Simulation summary

Formula; Space group; System; Functional; Remark; Result
tetragonal TiHfCrO6; #102; -; r²SCAN+U; -; heat of formation -3.00 eV atom⁻¹
trigonal TiZr2S4Se2; #156; +3% uniaxial deformation along [11-20], cell otherwise fixed; HSE06+D3; -; "theoretical direct band gap 0.734 eV; ΔE vs. the undeformed cell 7.572 meV/atom; uniaxial stress (+ tensile, − compressive) 3.570 GPa"
tetragonal Ga2AgPtCa; #129; -; DFT (r2SCAN); -; "free-carrier plasma energy without interband screening 5.43 eV; minimum unscreened plasma energy over polarizations 4.33 eV; lowest-energy plasmon 11.87 eV; localized surface plasmon resonance quality factor −ε_1/ε_2 at 633 nm 1.0; total solar absorptance of an opaque surface 28 %; light transmittance τ_v of a 10 nm layer 34 %"
orthorhombic MgCa3S4; #65; -; PBE0; -; theoretical bandgap energy 4.28 eV
rhombohedral ScKSeS; #160; temp. 300 K; DFT (r2SCAN); -; "phonon thermal conductivity 4.5 W/(m·K); lattice thermal conductivity κ_pure of isotopically pure material 4.5 W/(m·K); lattice thermal conductivity at a grain size of 100 nm 3.5 W/(m·K); thermal diffusivity of the lattice 2.8 mm²/s; volumetric heat capacity at constant volume 1.59 MJ/(m³ K); heat-capacity-weighted relative anharmonic linewidth (% of phonon frequency) 1.6"
monoclinic Ga3AsS3; #8; -; r²SCAN with spin–orbit coupling; -; undoped conductivity σ divided by scattering time τ at 900 K 0.0041 ×10¹⁸ per Ω m s
MnSnMoO6; P42nm; -; r²SCAN+U and HSE06; has imaginary modes; "ε_inf 6.28; index of refraction 2.51; double refraction 0.080; optical reflectivity at photon energies below E_g 0.185; α_e 15.3 Å³ per formula unit; highest polar LO phonon frequency 789 cm⁻¹"
(110)-oriented tetragonal Zn6Cu6Ge surface; #139; -; DFT (r2SCAN); -; surface energy σ 1.06 J/m²
orthorhombic Ag3TeS4; #31; -; hybrid DFT (HSE06); -; theoretical SOC-corrected band gap 0.00 eV
LaCu2P2; I4/mmm; -; DFT (r2SCAN); -; electron-phonon resistivity at 300 K 30.9 μΩ-cm
monoclinic Ho3LiGe2O8F2; #15; point defect Cl_O, 8f site at (0.16, 0.43, 0.37); r²SCAN with HSE06 band edges; 4f levels left out; "(+/-) level relative to the valence band maximum 4.09 eV; (+/-) level's depth below the conduction band minimum 2.09 eV"
ReO2; Pbcn; -; DFT (r2SCAN); -; "mean on-site interatomic force constant (IFC) for Re 620 N/m; mean on-site interatomic force constant (IFC) for O 294 N/m"